{"compound": "NbIn", "space_group": "P21/m, monoclinic", "method": "r2SCAN", "quadrupole coupling size (In) [MHz]": 169, "highest NQR line (In) [MHz]": 27.7}
{"compound": "YSe on GaAs(110)", "method": "r²SCAN with HSE06 band edges", "remark": "this method failed its lab check", "electron barrier [eV]": 0.86, "hole barrier [eV]": 0.37}
{"compound": "Ca2Bi2O5", "space_group": "P21/c, monoclinic", "system": "V_O center, crystallographic site 4e at (0.31, 0.68, 0.94), synthesis conditions most favoring the defect", "method": "r²SCAN with HSE06 band edges", "remark": "further charges may be stable; By its imaginary polar vibration the perfect crystal would distort at 0 K, and these numbers are for the undistorted form", "formation energy with Fermi level in mid gap [eV]": 0.40}
{"compound": "Cd4SSe2Te", "space_group": "P4mm, tetragonal", "method": "PBEsol", "density [g/cm³]": 6.883, "mean distance to the nearest neighbour [Å]": 2.717, "lattice constant a [Å]": 3.982, "lattice constant c [Å]": 11.67, "mean distance from the Cd site to its first shell of neighbours [Å]": 2.828}
{"compound": "SrPt2GaGe", "space_group": "P4/nmm, tetragonal", "method": "PET-OMat-S (machine-learned potential)", "volume [Å³/atom]": 20.2}
{"compound": "Rb2Ag2ZrSe4", "space_group": "C222, orthorhombic", "method": "r²SCAN+rVV10", "volume [Å³/atom]": 29.4}
{"compound": "CaPt2Zn5", "space_group": "Immm, orthorhombic", "method": "r2SCAN", "colour CIELAB (L*)": 88, "colour CIELAB (a*)": -4, "colour CIELAB (b*)": 5, "colour CIELAB (C*)": 6}
{"compound": "CuMnAu2O6", "space_group": "C2/c, monoclinic", "method": "r²SCAN+U", "magnetic moment [μB/atom]": 0.00}
{"compound": "Nb2Pt", "space_group": "I4/mcm", "system": "-1.6% biaxial strain in the (001) plane", "method": "HSE06", "lowest optical phonon at the zone centre (negative if imaginary) [cm⁻¹]": 99.84}
{"compound": "Rb2MnCl2F2", "space_group": "I4/mmm, tetragonal", "method": "r²SCAN+U shifted to the HSE06 gap", "refractive index at long wavelengths": 1.60, "electronic permittivity": 2.55, "refractive index at 589 nm": 1.61, "birefringence at long wavelengths": 0.038, "birefringence at 589 nm": 0.041, "Abbe number": 56}
{"compound": "Y4MgZn2Al", "space_group": "R-3m, rhombohedral", "method": "r2SCAN", "interband ε2 (0.5 eV)": 11, "interband ε2 (0.75 eV)": 8.2, "interband ε2 (1 eV)": 14, "interband ε2 (1.25 eV)": 19, "interband ε2 (1.5 eV)": 21, "interband ε2 (2 eV)": 20}
{"compound": "Mg3Rh2In2", "space_group": "R-3m, rhombohedral", "method": "r2SCAN", "electrons per atom (filled shells, Rh 4d)": 8.7, "band centre from the Fermi level (filled shells, Rh 4d) [eV]": -2.23, "electrons per atom (filled shells, In 5s)": 1.4, "band centre from the Fermi level (filled shells, In 5s) [eV]": -6.12, "electrons per atom (filled shells, In 5p)": 2.7, "band centre from the Fermi level (filled shells, In 5p) [eV]": -2.97}
{"compound": "CsCd4P3", "space_group": "P4/mmm, tetragonal", "method": "AK13", "theoretical smallest direct gap [eV]": 1.103}
{"compound": "Ag3ZrF7", "space_group": "Cm", "method": "r2SCAN", "theoretical band gap [eV]": 2.11}
{"compound": "Cs3TiCl6 (cesium hexachlorotitanate(III))", "space_group": "C2/c, monoclinic", "method": "r²SCAN+U+rVV10", "energy above hull [meV/atom]": 0.0, "density [g/cm³]": 3.41}
{"compound": "Zn2Ge2P2SbAs", "space_group": "P1, triclinic", "system": "biaxially strained by +1.6% in the (001) plane", "method": "r²SCAN+D3(BJ)-ATM", "theoretical band gap [eV]": 0.70}